Simulation summary

compound & symmetry & method & result \\
\hline
LaNiPtSn$_2$ & P2$_1$/m, monoclinic & r2SCAN meta-GGA & V$_{zz}$(La) 5.73 ×10²¹ V/m²; abs(C$_Q$) for La 28.5 MHz; highest zero-field quadrupole resonance frequency of the La nuclei 6.11 MHz; V$_{zz}$(Ni) -2.24 ×10²¹ V/m²; Ni-site field-gradient asymmetry parameter 0.60 \\
C$_2$H$_6$KO$_6$P & P2$_1$/c, monoclinic & r2SCAN+rVV10 & V$_{zz}$(K) 1.86 ×10²¹ V/m²; K-site field-gradient asymmetry parameter 0.55; abs(C$_Q$) for K 2.72 MHz; highest zero-field quadrupole resonance frequency of the K nuclei 1.43 MHz; V$_{zz}$(P) 3.78 ×10²¹ V/m²; P-site field-gradient asymmetry parameter 0.80 \\